crystal; symmetry; method; remark; magnetic moment [μB per formula unit]
Rb2WO4; No. 12; r²SCAN+rVV10; -; 0.00
Ni12AlAgCu2; No. 2; HSE12; another spin order may be lower; 10.99